| Crystal | Symmetry | Theory | Remark | Formation energy [eV atom⁻¹] | lab value |
|---|---|---|---|---|---|
| rhombohedral MgNiF6 | R-3 | r²SCAN+U | - | -2.41 | - |
| K3AsSe3 | P213 | r²SCAN+rVV10 | - | -1.07 | - |
| monoclinic Y5Ta2O12 | C2/m | r2SCAN meta-GGA | - | -3.63 | - |
| Ni3Ga2Ge | P-3m1 | SevenNet-0 (machine-learned potential) | - | -0.29 | - |
| tetragonal Ta2NiPd11Al2 | I4/mmm | DFT (PBEsol) | - | -0.61 | - |
| InN | Pm-3n | r2SCAN meta-GGA | - | 0.04 | InN (P63mc): formation enthalpy -4.2 kcal/mol (298 K) |
| Heusler AuAgZn2 | - | HSE06 hybrid DFT | doubtful: it includes the strain energy of another functional's geometry | -0.18 | - |
| rhombohedral RbLi2AsI6 | R-3 | r²SCAN+rVV10 | - | -0.94 | - |